Computed values

Q: What does r2SCAN give for YZr3N4 (space group Cmmm, orthorhombic)?
A: The mean Bader basin volume (Y) is 12.3 Å³, the mean Bader basin volume (Zr) is 11.7 Å³ and the mean Bader basin volume (N) is 13.3 Å³.

Q: What does r2SCAN give for Sc3Co2Zn9 (space group Immm, orthorhombic)?
A: The mean Bader basin volume (Sc) is 11.8 Å³, the mean Bader basin volume (Co) is 14.7 Å³ and the mean Bader basin volume (Zn) is 16.7 Å³.

Q: What does r2SCAN give for La6C2NCl3 (space group C2/m, monoclinic)?
A: The mean Bader basin volume (La) is 23.3 Å³, the mean Bader basin volume (C) is 19.1 Å³, the mean Bader basin volume (N) is 16.1 Å³ and the mean Bader basin volume (Cl) is 27.6 Å³.

Task: estimate the r2SCAN result for Ag2Nb4O11 (space group R3c, rhombohedral).
Answer: mean Bader basin volume (Ag) 18.9 Å³, mean Bader basin volume (Nb) 8.8 Å³ and mean Bader basin volume (O) 12.2 Å³